Zn2InSb2 (space group P-3m1) by DFT-LDA => V/N 23.5 A^3/atom
PbSbO2F (space group P2_1/m) by SevenNet-0 (machine-learned potential) (remark: without LO-TO splitting) => highest-frequency Γ mode without LO–TO splitting 571 cm^-1
C26H10F2N4Se2 (space group P-1) by r²SCAN+rVV10 => hole effective mass mh* at 4° from the b* axis 1.8 m_0, hole effective mass at 6° from the c axis 4.9 m_0, hole mass 4° off the a-axis 29 m_0
MgCr3(SO4)6 (space group R3) by r²SCAN+U => V/N 12.5 A^3/atom
CoAl12 (space group Im-3) by DFT (PBEsol) => compression modulus 94 GPa
MnPd (space group Pm-3m) by AM05 (remark: in its own antiferromagnetic order) => magnetization M 0.00 μB per atom
Ca2CuIn (space group C2/m) by r2SCAN meta-GGA => magnetization M 0.00 μB per atom
Be3Zn4Te7 (space group R3m) by r²SCAN0 => calculated largest spacing between adjacent energy levels near the Fermi level 3.485 eV, calculated HOMO-LUMO gap 3.485 eV
Na2BeSnF6 (space group P1) by r²SCAN shifted to the HSE06 gap => zero-frequency electronic refractive index 1.51, high-frequency dielectric constant 2.29, refractive index at 589 nm 1.54, double refraction at long wavelengths 0.028, birefringence Δn at 589 nm 0.032, Abbe's number 35
CaLaPd8B2 (space group P6/mmm) by r2SCAN meta-GGA => B 2p orbital occupancy per atom 2.4, centroid of the occupied B 2p PDOS (EF = 0) -4.67 eV
Ba5Au4 (space group P2_1/c) by r2SCAN meta-GGA => V/N 36.1 A^3/atom
Ba2ZrGeO6 (space group Fm-3m), n-type carriers by HSE06 + spin-orbit coupling => max. power factor/τ (Seebeck magnitude ≥ 100 μV/K, T = 300 K) 18 ×10¹⁰ W/(m K² s)
Ti2Cu3 (space group I4/mmm), +1% biaxial strain in the (001) plane, other dimensions held by EAM (force field) => ΔE vs. the undeformed cell 2.041 meV/atom, mean in-plane stress (negative in compression) 2.251 GPa
Ga2SbAs (space group I-42d) by G₀W₀@r²SCAN (with r²SCAN's spin-orbit coupling added) => calculated G0W0+SOC direct band gap 0.93 eV, calculated energy difference between the lowest direct and fundamental quasiparticle gaps (G₀W₀ including spin–orbit coupling) 0.00 eV
hexagonal caesium cadmium bromide, V_{Br} by HSE06 hybrid DFT => (+/-) thermodynamic transition level above the valence band edge 3.02 eV, (+/-) thermodynamic transition level below the conduction band edge 1.10 eV
NaDy(SO4)2·H2O (space group P3_121) by r2SCAN meta-GGA => energy offset between the first and second valence bands 0.00 eV
Rb2KHg3F12 (space group C2/m) by r2SCAN meta-GGA => nearest-neighbour bond length d(Hg–F) 2.02 Å, nearest-neighbour bond length d(K–F) 2.62 Å, nearest-neighbour bond length d(Rb–F) 2.89 Å
indium vanadate (space group Cmcm) by G0W0+BSE => EB of the lowest-lying direct exciton 1.111 eV, optical gap (lowest bright exciton) 4.458 eV, refractive index n at 589 nm with electron-hole interaction 2.019
HfCo4Zn (space group F-43m) by HSE03 => calculated Eg 0.00 eV
CaNiCu2 (space group R-3m) by r2SCAN meta-GGA => energy of the highest-frequency phonon mode 33 meV
Bi3Ni18AsS16 (space group I4/mmm) by r2SCAN meta-GGA => width of the hyperbolic region 0.00 eV, ⟨ε2^inter⟩ (800–2500 nm) 41
C12H12N2Te2 (space group P-1) by rVV10 => me* 0.98 m_0
Ca2SbSe (space group C2/m) by r²SCAN+rVV10 => wavelength at the reflectance minimum 510 nm, reflectance R(λ_dip) 16 %
K2Tl3AgBr6 (space group C2/m) by r²SCAN+rVV10 shifted to the HSE06 gap => photon energy at which the direct absorption coefficient reaches 1 μm⁻¹ 3.93 eV, calculated blueshift of the absorption onset from the bandgap 0.45 eV, photon energy at which the direct absorption coefficient reaches 10 μm⁻¹ 4.18 eV, direct-transition absorption coefficient α(589 nm) 0.00 per μm, theoretical maximum power conversion efficiency of a 0.5 μm thick solar cell from direct absorption 0.2 %
Lu2TiO5 (space group Pnma), T = 600 K by r2SCAN meta-GGA => lattice heat conductivity 3.7 W/m-K, lattice contribution to thermal conductivity in the isotopically pure limit 3.7 W/m-K, κ_lat (grain size 100 nm) 2.8 W/m-K, phononic thermal diffusivity 1.2 mm²/s, volumetric specific heat at constant volume 3.01 MJ/(m³ K), anharmonic linewidth/frequency (heat-capacity-weighted, %) 5.0
AlB4N4As (space group I-4m2), Al_{As}⁰, 50-site supercell, all Δμ = 0 relative to the elemental phases by DFT-LDA (remark: doubtful: it includes the strain energy of another functional's geometry) => formation enthalpy 0.57 eV
La6Ir3Au2 (space group C2/m) by r2SCAN meta-GGA => V/N 30.5 A^3/atom
RhPt3Zn (space group Cmcm) by r2SCAN meta-GGA => Rh 4d contribution to N(EF) in states per eV per Rh atom 1.47, Pt 5d contribution to N(EF) in states per eV per Pt atom 0.76, Zn 3d contribution to N(EF) in states per eV per Zn atom 0.016
SrLaCuOsO6 (space group P1) by r2SCAN meta-GGA => V/N 12.4 A^3/atom
TaMoC (space group C2/m), F_{i} by r2SCAN meta-GGA => E_bind (single F interstitial) 0.72 eV, relaxation volume of one F interstitial 10.0 Å^3, change in total cell magnetisation on addition of one fluorine atom 0.00 μB
Ba2OTe (space group P4/nmm), N on O's site, in the growth that favours it most by r²SCAN+rVV10 with HSE06 band edges => E_f(q = 0, EF = E_VBM) 1.31 eV, E_f(q = -1, EF = E_VBM) 3.15 eV
MnZr2S4 (space group C2/m) by r2SCAN meta-GGA => magnetization M 0.00 μB per atom